DFT (r2SCAN) gives GdTaB4 (space group No. 191) a net spin moment of 0.00 Bohr magnetons per atom.